Compound, Space group, System, Theory, Remark, Largest ratio of power factor to scattering time at 300 K [×10¹⁰ W/(m K² s)], Largest ratio of power factor to scattering time at 600 K [×10¹⁰ W/(m K² s)], Largest ratio of power factor to scattering time at 900 K [×10¹⁰ W/(m K² s)]
Ni₂Sc₂O₇, "Fd3̄m, #227", p-type conduction, r²SCAN+U with spin–orbit coupling, "The undoped crystal's own electrons and holes change the coefficient by 10 μV/K or more up to 10¹⁹ per cm³ at 900 K, and the second set's often at heavier doping and lower temperature too. Those values hang on the gap, and on giving electrons and holes the same relaxation time. HSE06 gives these bands a gap of 1.99 eV", 24, 42, 44